Calculated properties

With DFT-PBEsol, we obtain for CaSnSeO6 (space group P312, trigonal) a unit-cell volume of 113.9 Å³ and a number of formula units Z of 1. With DFT-r2SCAN, we obtain for Ag2ZnSiTe4 (space group I-4, tetragonal) a volume of the unit cell (16 atoms) of 478.1 Å³ and a volume per atom of 29.88 Å³. Calculations on Re3Pt4 (space group P63/m, hexagonal) with DFT-r2SCAN yield a unit cell volume (Z = 2) of 209.2 Å³. With DFT-r2SCAN, we obtain for Cs2Cu3TiF12 (space group P21/c, monoclinic) a unit cell volume of 567.4 Å³ and a number of atoms in the cell of 36. Calculations on FeCo4Ni7 (space group P-1, triclinic) with DFT-r2SCAN yield a unit cell volume of 128.3 Å³, a number of atoms in the cell of 12 and a volume per atom of 10.69 Å³. Calculations on CuMn4O8 (space group C2/m, monoclinic) with r2SCAN+U yield a unit cell volume of 304.2 Å³, a number of atoms in the cell of 26 and a volume per atom of 11.70 Å³. With DFT-r2SCAN, we obtain for KUTaO6 (space group F-43m, cubic) a conventional cell volume (Z = 4) of 538.2 Å³. With r2SCAN+rVV10, we obtain for PdTeSe4 (space group C2/m, monoclinic) a conventional cell volume (12 atoms) of 290.3 Å³. Calculations on Hg2NBr (space group P63/mmc) with r2SCAN+rVV10 yield a unit cell volume (Z = 4) of 429.0 Å³. Calculations on FeMoSi2 (space group P21, monoclinic) with MACE-MPA-0 (machine-learned potential) yield a unit-cell volume (Z = 2) of 104.0 Å³. Calculations on ScZrPSe (space group R3m, rhombohedral) with SCAN+rVV10 yield a unit cell volume (hexagonal axes, Z = 3) of 234.6 Å³. With DFT-r2SCAN, we obtain for Mg4Ag5 (space group Immm) a unit-cell volume of 326.3 Å³ and a number of atoms in the cell of 18. Calculations on MnOs (space group Pmma, orthorhombic) with DFT-r2SCAN yield a unit cell volume of 53.76 Å³ and a number of formula units Z of 2. With DFT-PBEsol, we obtain for U2N2Te (space group P-3m1, trigonal) a unit cell volume of 91.52 Å³ and a number of formula units Z of 1. With DFT-PBEsol, we obtain for ordered Si0.75Sn0.25 (space group Fm-3m, cubic) a cell volume of 281.0 Å³ and a number of atoms in the cell of 16. Calculations on NbWN2Cl2 (space group Cm, monoclinic) with PBE+D3(BJ) yield a volume of the conventional unit cell of 180.9 Å³ and a number of atoms in the cell of 12. Calculations on MgO (space group P3m1) with PET-OMat-S (machine-learned potential) yield a cell volume (12 atoms) of 147.0 Å³. With DFT-r2SCAN, we obtain for MgScZnIn (space group F-43m, cubic) a cell volume V of 318.4 Å³ and a number of atoms in the cell of 16. Calculations on ordered Cd0.75Zn0.25S (space group P-43m, cubic) with rev-vdW-DF2 yield a unit cell volume of 193.6 Å³ and a number of atoms in the cell of 8. Calculations on IrS2 (space group Pnma) with revPBE yield a volume of the conventional unit cell of 416.9 Å³, a number of atoms in the cell of 24 and a volume per atom of 17.37 Å³. With BEEF-vdW, we obtain for PbZn3TeSe3 (space group Pm, monoclinic) a unit cell volume (8 atoms) of 230.3 Å³. Calculations on K3Cu3P2 (space group R-3m, rhombohedral) with r2SCAN+rVV10 yield a unit cell volume (hexagonal axes) of 541.9 Å³, a number of formula units Z of 3 and a volume per atom of 22.58 Å³. Calculations on monoclinic InGaO3 (space group C2/m, monoclinic) with DFT-r2SCAN yield a volume of the conventional unit cell (Z = 4) of 246.8 Å³. With DFT-PBEsol, we obtain for Ru2N (space group R-3m, rhombohedral) a unit cell volume (hexagonal axes, 9 atoms) of 97.15 Å³. Calculations on hcp Ho with rVV10 yield a conventional cell volume (2 atoms) of 62.62 Å³. Calculations on Mg2Y3Ag (space group P4/mmm, tetragonal) with DFT-PBEsol yield a cell volume V (6 atoms) of 151.2 Å³. Calculations on Co2PdNi6 (space group C2/m, monoclinic) with DFT-PBEsol yield a unit cell volume of 196.5 Å³, a number of formula units Z of 2 and a volume per atom of 10.92 Å³. With DFT-r2SCAN, we obtain for Sb7AlN4P4 (space group P3m1, trigonal) a unit-cell volume (Z = 1) of 400.6 Å³ and a volume per atom of 25.03 Å³. With DFT-r2SCAN, we obtain for Ra2InO3Cl (space group P4/nmm, tetragonal) a unit-cell volume of 287.4 Å³ and a number of formula units Z of 2. Calculations on higher manganese silicide Mn4Si7 with DFT-r2SCAN yield a unit cell volume (Z = 4) of 513.0 Å³ and a volume per atom of 11.66 Å³. Calculations on Ag2GeMoN4 (space group I-4, tetragonal) with MACE-MPA-0 (machine-learned potential) yield a volume of the conventional unit cell (16 atoms) of 224.9 Å³ and a volume per atom of 14.06 Å³. Calculations on TiTa5Ge3 (space group R3, rhombohedral) with DFT-r2SCAN yield a unit-cell volume (hexagonal axes, Z = 3) of 484.2 Å³.